{"compound": "rhombohedral MgPbHfTiO6", "space_group": "R3m, #160", "method": "PBE", "unit cell volume (hexagonal axes) [Å³]": 400.4, "number of formula units Z": 3, "volume per atom [Å³]": 13.35}
{"compound": "Ir4Mg3Si", "space_group": "I4/mmm", "method": "r2SCAN", "unit cell volume [Å³]": 223.8, "number of formula units Z": 2}
{"compound": "monoclinic Sr2FeAs2O6", "space_group": "C2/m, #12", "method": "r²SCAN+U", "unit cell volume (22 atoms) [Å³]": 314.2}
{"compound": "orthorhombic PbTcO3", "space_group": "Imma, #74", "method": "PBEsol", "unit cell volume [Å³]": 246.4, "number of formula units Z": 4}
{"compound": "Sb4SeS3I4", "space_group": "Pm", "method": "PBEsol", "unit cell volume (12 atoms) [Å³]": 389.7, "volume per atom [Å³]": 32.48}
{"compound": "orthorhombic Ta3Ga4", "space_group": "Immm, #71", "method": "PBEsol", "unit cell volume [Å³]": 222.4, "number of formula units Z": 2, "volume per atom [Å³]": 15.89}
{"compound": "tetragonal Ag2CdSiSe4", "space_group": "I-42m, #121", "method": "PBEsol", "unit cell volume [Å³]": 399.3, "number of atoms in the cell": 16}
{"compound": "tetragonal CaAg6Si2", "space_group": "P4/mmm, #123", "method": "SCAN+rVV10", "unit cell volume (9 atoms) [Å³]": 161.0, "volume per atom [Å³]": 17.89}
{"compound": "cubic CeNi4Hg", "space_group": "F-43m, #216", "method": "PBE", "unit cell volume (24 atoms) [Å³]": 357.4}
{"compound": "hexagonal Sc3BeB4C", "space_group": "P-6, #174", "method": "r²SCAN+rVV10", "unit cell volume [Å³]": 91.17, "number of atoms in the cell": 9, "volume per atom [Å³]": 10.13}
{"compound": "tetragonal Ba4AgAl", "space_group": "P4/mmm, #123", "method": "r²SCAN+rVV10", "unit cell volume (6 atoms) [Å³]": 262.9}
{"compound": "Nb4Ru5Pt", "space_group": "C2/m", "method": "r2SCAN", "unit cell volume [Å³]": 310.4, "number of atoms in the cell": 20, "volume per atom [Å³]": 15.52}
{"compound": "orthorhombic MgSn2BiAs", "space_group": "Cmc2_1, #36", "method": "MACE-MPA-0 (machine-learned potential)", "unit cell volume (Z = 4) [Å³]": 561.5}
{"compound": "hexagonal Co3Si2", "space_group": "P-6m2, #187", "method": "PBEsol", "unit cell volume (Z = 1) [Å³]": 57.42}
{"compound": "rhombohedral Rb2AuBr", "space_group": "R-3m, #166", "method": "r2SCAN", "unit cell volume (hexagonal axes, 12 atoms) [Å³]": 503.1}
{"compound": "tetragonal NaSbN2", "space_group": "I-42d, #122", "method": "PBEsol", "unit cell volume [Å³]": 247.8, "number of atoms in the cell": 16, "volume per atom [Å³]": 15.49}
{"compound": "orthorhombic Ti2GeO5", "space_group": "Pbca, #61", "method": "r²SCAN+U", "unit cell volume (64 atoms) [Å³]": 768.6}
{"compound": "cubic ZrGe", "space_group": "Fm-3m, #225", "method": "r²SCAN+rVV10", "unit cell volume (8 atoms) [Å³]": 162.4}
{"compound": "trigonal Cs2Ga2As2O7", "space_group": "P-3m1, #164", "method": "r²SCAN+rVV10", "unit cell volume [Å³]": 250.5, "number of formula units Z": 1}
{"compound": "cubic ZnNi2O4", "space_group": "Fd-3m, #227", "method": "rSCAN", "unit cell volume [Å³]": 546.2, "number of formula units Z": 8}
{"compound": "orthorhombic TaNi", "space_group": "Pnma, #62", "method": "BEEF-vdW", "unit cell volume (Z = 4) [Å³]": 117.8}
{"compound": "Hf2Zr4C3N3", "space_group": "Cm", "method": "PBEsol", "unit cell volume (Z = 2) [Å³]": 290.9, "volume per atom [Å³]": 12.12}
{"compound": "monoclinic Ge2BiSbTeSe4", "space_group": "Cm, #8", "method": "SevenNet-0 (machine-learned potential)", "unit cell volume (Z = 2) [Å³]": 519.3}
{"compound": "tetragonal Zn2HgSeTe2", "space_group": "I-4m2, #119", "method": "PET-OMAD-S (machine-learned potential)", "unit cell volume [Å³]": 336.7, "number of formula units Z": 2}
{"compound": "tetragonal CdAu2Al", "space_group": "P4/mmm, #123", "method": "r2SCAN", "unit cell volume (4 atoms) [Å³]": 69.55}
{"compound": "triclinic Sn2Ge2Te7Se", "space_group": "P1, #1", "method": "PBEsol", "unit cell volume [Å³]": 399.3, "number of formula units Z": 1, "volume per atom [Å³]": 33.28}
{"compound": "monoclinic HfZr3V4C6N2", "space_group": "Pm, #6", "method": "PET-OMAD-S (machine-learned potential)", "unit cell volume [Å³]": 166.2, "number of formula units Z": 1}
{"compound": "B2 TiFe", "method": "vdW-DF-cx", "unit cell volume (2 atoms) [Å³]": 24.88, "volume per atom [Å³]": 12.44}
{"compound": "orthorhombic ZrO2", "space_group": "Pbcn, #60", "method": "MACE-MPA-0 (machine-learned potential)", "unit cell volume [Å³]": 155.9, "number of atoms in the cell": 12}
{"compound": "orthorhombic CsPtGe", "space_group": "Cmce, #64", "method": "r2SCAN", "unit cell volume [Å³]": 789.4, "number of atoms in the cell": 24, "volume per atom [Å³]": 32.89}
{"compound": "tetragonal Ni5Ag", "space_group": "P4/mmm, #123", "method": "OFR2", "unit cell volume [Å³]": 68.82, "number of formula units Z": 1, "volume per atom [Å³]": 11.47}
{"compound": "PdTeSe", "space_group": "Pmn21", "method": "SCAN", "unit cell volume (6 atoms) [Å³]": 137.0}